Computed values

crystal; symmetry; system; theory; remark; result; expt.
trigonal LaYNi2Si2; P-3m1, no. 164; -; r2SCAN; -; average volume per atom 19 Å³/atom; -
C10H12I4N2Pb; P21/c; -; r2SCAN+rVV10; -; "avg. Bader charge (N) -1.17 e; avg. Bader charge (H) 0.27 e; avg. Bader charge (Pb) 1.01 e; avg. Bader charge (C) 0.05 e; avg. Bader charge (I) -0.60 e"; -
tetragonal LaCuOS (102)/B3 BeTe (110) stack; -; -; r2SCAN+rVV10 with HSE06 band edges; -; "valence band step from BeTe to LaCuOS -0.35 eV; conduction band step from BeTe to LaCuOS 0.12 eV"; -
rhombohedral VMnRu4Si2; R-3m, no. 166; -; r2SCAN; -; "real relative permittivity (n² − k²) at 633 nm 23; imaginary part of the dielectric constant at a wavelength of 633 nm 29"; -
monoclinic MgMo2O7(001) surface; P21/c, no. 14; terminated by O over O and MgO2, from the bulk band edges; HSE06; -; surface ionization potential (IP) 8.6 eV; -
monoclinic Rb2C6O4Br2·2H2O; P21/c, no. 14; -; r2SCAN + spin-orbit coupling; The undoped crystal's own electrons and holes change the coefficient by 10 μV/K or more up to 10¹⁸ per cm³ at 900 K, and the second set's often at heavier doping and lower temperature too. Those values hang on the gap, and on giving electrons and holes the same relaxation time. r2SCAN usually makes a gap too narrow. HSE06 gives these bands a gap of 2.29 eV; "intrinsic S(900 K) along the σ_max axis 960 μV K⁻¹; undoped Seebeck coefficient along the second-best conducting direction at 900 K -672 μV K⁻¹"; -
Mo2CoAs3; R-3c; -; r2SCAN+rVV10; -; average volume per atom 16 Å³/atom; -
monoclinic GeTa2O6; Cc, no. 9; chlorine at the oxygen position, Wyckoff position 4a (0.42, 0.42, 0.08); HSE06; further charges may be stable; "trap level E_t − E_v (+/-) 2.79 eV; trap depth E_c − E_t (+/-) 0.50 eV"; -
monoclinic SrCuSbTe3; P21/m, no. 11; -; r2SCAN + spin-orbit coupling; -; "valence-band spin splitting 0.00 meV; valence-band spin-splitting strength α_v 0.00 eV Å; CB spin splitting 0.00 meV; conduction-band spin-splitting coefficient α 0.00 eV Å"; -
tetragonal Li4TiS4; I-42m, no. 121; -; r2SCAN; -; magnetic moment 0.0 Bohr magnetons per atom; -
tetragonal Zn3As2; P42/nmc, no. 137; -; r2SCAN; -; "electron effective mass for density of states calculations 0.14 m_0; conduction-band effective DOS at 300 K 1.3e+18 cm^-3; spacing of the two lowest CBs 0.29 eV; hole effective mass 0.39 m_0; DOS effective mass m*_DOS (holes) 1.3 m_0; effective DOS N_v (T = 300 K) 3.8e+19 cm^-3"; Zn3As2 (tetragonal): hole mass = 0.65 m_e
GeP7; P21/c; -; r2SCAN + spin-orbit coupling; The undoped crystal's own electrons and holes change the coefficient by 10 μV/K or more up to 10¹⁹ per cm³ at 900 K, and the second set's often at heavier doping and lower temperature too. Those values hang on the gap, and on giving electrons and holes the same relaxation time. r2SCAN usually makes a gap too narrow. HSE06 gives these bands a gap of 1.12 eV; "electrical conductivity per relaxation time σ/τ of the undoped material in its most conductive direction at 600 K 0.0059 ×10¹⁸ per Ω m s; electrical conductivity per relaxation time σ/τ of the undoped material in its most conductive direction at 900 K 0.13 ×10¹⁸ per Ω m s; second-largest principal value of intrinsic σ/τ at 600 K 0.0048 ×10¹⁸ per Ω m s; second-largest principal value of intrinsic σ/τ at 900 K 0.098 ×10¹⁸ per Ω m s; undoped electrical conductivity normalised by relaxation time τ (third principal axis, 600 K) 0.0023 ×10¹⁸ per Ω m s; undoped electrical conductivity normalised by relaxation time τ (third principal axis, 900 K) 0.047 ×10¹⁸ per Ω m s"; -